- Sr2ZrSnO6 (P4/mbm): GGA-PBEsol unit cell volume (Z = 2) 270.1 Å³, volume per atom 13.51 Å³
- RbCdGeAs₂ (P1̄, triclinic): r²SCAN conventional cell volume 562.4 Å³, number of atoms in the cell 20, volume per atom 28.12 Å³
- Hf₃MoCN₃ (Amm2, orthorhombic): r2SCAN+D3(BJ)-ATM unit-cell volume (Z = 2) 182.4 Å³
- InSe (P63/mmc): GGA-PBEsol cell volume 97.97 Å³, number of formula units Z 2
- BeCdZn₂Te₄ (P4̄m2, tetragonal): r²SCAN volume of the unit cell (8 atoms) 228.7 Å³
- LiMn₆P₄ (R3̄m, rhombohedral): GGA-PBE unit cell volume (hexagonal axes) 392.7 Å³, number of atoms in the cell 33, volume per atom 11.90 Å³
- Sc₂VC₂ (C2/c, monoclinic): r²SCAN conventional cell volume 271.6 Å³, number of atoms in the cell 20, volume per atom 13.58 Å³
- Y₂InGaS₆ (P6̄m2, hexagonal): PET-MAD-S 1.6 (machine-learned potential) conventional cell volume (10 atoms) 236.8 Å³
- DyCuIn₅ (P4/mmm, tetragonal): DFT-LDA unit cell volume 150.9 Å³, number of formula units Z 1, volume per atom 21.56 Å³
- RhAlI₆ (C2, monoclinic): rVV10 unit-cell volume (Z = 2) 551.0 Å³
- NaV₁₁O₁₇ (Cm, monoclinic): PBE+U unit-cell volume 773.7 Å³, number of formula units Z 2, volume per atom 13.34 Å³
- Zn₂Sn₂S₃Se (Cm, monoclinic): HSE volume of the unit cell 405.1 Å³, number of formula units Z 2
- Mn₂₂PdB₆ (Fm3̄m, cubic): r²SCAN unit cell volume (116 atoms) 1314 Å³
- Pt₇Ga (Fm3̄m, cubic): r²SCAN cell volume 484.5 Å³, number of atoms in the cell 32
- MoP₄ (molybdenum tetraphosphide) (C2/m, monoclinic): r²SCAN cell volume V (Z = 2) 163.4 Å³
- ordered W₀.₂₅Mo₀.₇₅Ru (P6̄m2, hexagonal): HISS cell volume 113.4 Å³, number of atoms in the cell 8
- Y2AuSn (Fm-3m): r2SCAN+rVV10 unit cell volume (16 atoms) 393.6 Å³
- Ag₃Ni (P4/mmm, tetragonal): MS-B86bl unit-cell volume (Z = 1) 61.62 Å³
- NbMo (Pm3̄m, cubic): DFT-LDA unit cell volume (2 atoms) 32.14 Å³
- Cu₇Ag (P6̄m2, hexagonal): SevenNet-0 (machine-learned potential) unit-cell volume 100.8 Å³, number of atoms in the cell 8
- Bi₂FeAlO₆ (R3, rhombohedral): GGA-PBE (remark: not the ground state) volume of the conventional unit cell (hexagonal axes, 30 atoms) 369.9 Å³
- ordered ScAs₀.₅Sb₀.₅ (P6₃/mmc, hexagonal): MACE-MPA-0 (machine-learned potential) unit cell volume 183.9 Å³, number of atoms in the cell 8
- hcp Y (P63/mmc): MEAM (force field) conventional cell volume (2 atoms) 66.35 Å³, volume per atom 33.17 Å³
- In₂S₃ (indium(III) sulfide) (R3̄, rhombohedral): r²SCAN unit-cell volume (hexagonal axes) 693.4 Å³, number of formula units Z 6, volume per atom 23.11 Å³
- YTaCu2Si4 (P4mm): GGA-PBEsol cell volume (Z = 1) 124.0 Å³
- CdHgSeTe (Pm): WC cell volume V 253.6 Å³, number of formula units Z 2, volume per atom 31.71 Å³
- ordered Hf₀.₅Zr₁.₅S₃ (C2/m, monoclinic): GGA-PBEsol conventional cell volume 389.3 Å³, number of atoms in the cell 20
- HgZn₂Te₃ (P3m1, trigonal): PET-OMAD-S (machine-learned potential) unit cell volume 180.8 Å³, number of atoms in the cell 6
- MnSi (manganese monosilicide) (P6₃/mmc, hexagonal): GGA-PBE conventional cell volume (4 atoms) 68.42 Å³
- RuCu₅ (P4/mmm, tetragonal): GGA-PBEsol cell volume V (6 atoms) 70.38 Å³
- RbKPb2S3 (Cm): r2SCAN+SOC unit cell volume 458.8 Å³, number of formula units Z 2
- rock-salt strontium oxide: GGA-PBEsol unit cell volume (8 atoms) 134.5 Å³